Computed values

When MnSb$_2$S$_4$ in Pnma, No. 62 is calculated with r²SCAN, the highest phonon frequency is 353 cm-1 and the highest longitudinal phonon frequency at gamma is 353 cm-1. We ran r²SCAN+rVV10 with HSE06 band edges on trigonal BaMg$_2$As$_2$(0001) on top of orthorhombic La$_3$TaO$_7$(110) and found that its valence offset (film less substrate) is 2.82 eV and its conduction offset (film less substrate) is -0.54 eV. We ran r²SCAN+U on Li4Cu3AcF12 in Im-3 and found that its band centre from the Fermi level (filled shells, Cu 3d) is -4.08 eV, its electrons per atom (filled shells, Ac 6d) is 0.9, its band centre from the Fermi level (filled shells, Ac 6d) is -6.52 eV, its electrons per atom (filled shells, Ac 5f) is 0.4 and its band centre from the Fermi level (filled shells, Ac 5f) is -6.19 eV. We ran r²SCAN+U and HSE06 on Na$_4$FeO$_3$ in Cc, No. 9 and found that its largest shear thickness coupling k2 is 4.8 %, its largest clamped film e31f is 0.52 C/m² and its largest harvesting figure is 3.4 GPa. When Mg$_2$Ir$_3$Ge$_5$ in I-43m, No. 217 is calculated with r²SCAN, the energy of formation is -0.38 eV/atom. We ran r²SCAN+rVV10 on a cubic Si(100)/monoclinic Sc$_2$Si$_2$O$_7$(110) junction, coincidence cell 2 and found that its work of separation is 1.04 J/m², its shortest distance across is 1.74 Å and its interface dipole is 0.990 eV. When Rh$_2$PbAs in Pmc2$_1$, No. 26 is calculated with r²SCAN, the density of states within about 0.2 eV of the Fermi level is 0.296 states/eV per atom. When Ni5Zn2Sn in I4/mmm is calculated with r²SCAN (remark: metallic, and in good metals electrons carry most of the heat), the bulk over shear modulus is 2.49, the longitudinal sound speed is 5.41 km/s, the transverse sound speed is 2.76 km/s, the mean sound speed is 3.10 km/s, the Debye temperature is 402 K and the minimum lattice thermal conductivity is 1.2 W/(m K). We ran r²SCAN+rVV10 on C$_{12}$H$_{14}$Cl$_2$N$_2$Sn in P2$_1$/c, No. 14 and found that its elastic constant (C44) is 6.5 GPa, its elastic constant (C55) is 4.1 GPa, its elastic constant (C66) is 34.9 GPa, its elastic constant (C15) is -1.6 GPa, its elastic constant (C25) is 2.7 GPa and its elastic constant (C35) is -3.0 GPa. When Rb$_2$BaAs$_2$O$_6$ in C2/m, No. 12 is calculated with r²SCAN, the calculated least direct gap is 4.30 eV. When KCrOsO$_6$ in P312, No. 149 is calculated with r²SCAN, the distance to the next valence band of its spin is 0.27 eV. When WSe2 on ZrNI is calculated with r²SCAN+rVV10, the binding energy is 16.10 meV/Å², the spacing is 3.701 Å and the interface dipole is 0.055 eV. When Nb$_2$Pd in I4/mcm, No. 140 is calculated with GGA-PBEsol (remark: doubtful: the average over energy may be far from the value at the Fermi level itself, and can even change the other way), the density of states within about 0.2 eV of the Fermi level is 1.115 states/eV per atom. We ran r²SCAN+rVV10 on Ra$_2$MgCl$_6$ in P2$_1$/c, No. 14 and found that its electrons per atom (filled shells, Cl 3p) is 5.8 and its band centre from the valence band top (filled shells, Cl 3p) is -1.20 eV. We ran HSE on KYBeF$_6$ in P2$_1$/m, No. 11 and found that its calculated least direct gap is 9.98 eV and its calculated band gap with spin-orbit coupling is 9.84 eV. We ran r²SCAN+rVV10 on Ti$_3$AuSb$_5$ in Pmmn, No. 59 and found that its density is 8.31 g/cm³, its energy above competing phases is 71 meV/atom, its cohesive energy is 4.00 eV/atom and its states at Fermi level is 0.61 per eV per atom. When an orthorhombic Zr$_3$AlN(001)/tetragonal Ta$_2$Ni(211) junction is calculated with r²SCAN+rVV10, the work of separation is 4.39 J/m², the shortest distance across is 2.34 Å and the contact potential is -0.29 eV. We ran r²SCAN on Y11Ru4In9 in Cmmm and found that its volume is 24.1 Å³/atom. When Cs$_2$HgSn$_3$S$_8$ in P2$_1$2$_1$2$_1$, No. 19 is calculated with r²SCAN+rVV10 shifted to the HSE06 gap, the refractive index at 589 nm (along a) is 2.39, the refractive index at 589 nm (along b) is 2.36 and the refractive index at 589 nm (along c) is 2.40. When Te on Zn's site in Zn8TeSe7 in F-43m (site 16e at 0.62 0.62 0.62) is calculated with HSE (remark: further charges may be stable), the zero phonon line (electron capture at charge +1) is 1.47 eV, the relaxation energy (electron capture at charge +1) is 0.42 eV, the mean phonon energy (electron capture at charge +1) is 20 meV, the classical barrier to nonradiative capture (electron capture at charge +1) is 0.65 eV, the emission peak if radiative (electron capture at charge +1) is 1.05 eV and the emission width at 300 K (electron capture at charge +1) is 0.36 eV. We ran r²SCAN+rVV10 shifted to the HSE06 gap on C$_{12}$H$_{10}$MnN$_4$O$_{10}$ in C2/c, No. 15 and found that its refractive index at 589 nm (along b) is 1.70, its refractive index at 589 nm (at 32° from c) is 1.75 and its refractive index at 589 nm (at 56° from a) is 1.89. We ran r²SCAN on YPt$_2$In$_2$ in P4/nmm, No. 129 and found that its states at the Fermi level per eV per atom of its element (Y 4d) is 0.66, its states at the Fermi level per eV per atom of its element (Pt 5d) is 0.21, its states at the Fermi level per eV per atom of its element (In 5s) is 0.046 and its states at the Fermi level per eV per atom of its element (In 5p) is 0.43. When InGa$_3$ in Cmcm, No. 63 is calculated with r²SCAN, the permittivity at 633 nm (ε1) is -51 and the permittivity at 633 nm (ε2) is 32. We ran HSE on Ta$_2$PdSe$_5$ in Cmcm, No. 63 and found that its calculated band gap is 0.07 eV.